{"formula": "Tl₄OTe", "sg": "P2₁/m", "xc": "r²SCAN+rVV10", "electrons per atom (filled shells, Tl 6s)": 1.7, "band centre from the Fermi level (filled shells, Tl 6s) [eV]": -5.01, "electrons per atom (filled shells, Tl 6p)": 1.1, "band centre from the Fermi level (filled shells, Tl 6p) [eV]": -3.42, "electrons per atom (filled shells, O 2p)": 4.9, "band centre from the Fermi level (filled shells, O 2p) [eV]": -3.07}
{"formula": "Cr₂AlC(101̄0) (P6₃/mmc) on a TiNiSn(110) (F4̄3m) substrate", "xc": "r²SCAN+rVV10", "remark": "this method failed a lab check: work of separation", "work of separation [J/m²]": 2.74}
{"formula": "Zn₄SeS₃", "sg": "P4̄3m", "case": "Sᵢ, defect formation energy minimized over growth conditions", "xc": "r²SCAN with HSE06 band edges", "formation energy with Fermi level in mid gap [eV]": 2.26}
{"formula": "TaSb₂(001) (C2/m) on a CdS(110) (F4̄3m) substrate", "xc": "r²SCAN+rVV10", "shortest distance across [Å]": 2.41, "interface dipole [eV]": -0.73}
{"formula": "SO3", "sg": "P21/c", "case": "-1% uniaxial strain along [001]", "xc": "GLLB-SC", "calculated band gap [eV]": 8.84}
{"formula": "CuZn(110)/antifluorite-structured Na₂O(111) interface", "xc": "r²SCAN+rVV10", "remark": "this method failed a lab check: a work of adhesion's change between two substrates", "work of separation [J/m²]": 0.510, "work of adhesion (at most twice the metal's surface energy) [J/m²]": 0.511, "contact angle [degrees]": 133}
{"formula": "Ca₂CuO₃", "sg": "Immm", "xc": "r2SCAN meta-GGA", "lowest optical phonon at the zone centre (negative if imaginary) [cm⁻¹]": 165.3}
{"formula": "MgBeSbH", "sg": "P3m1", "xc": "GGA-PBEsol", "formation energy [eV per atom]": -0.08}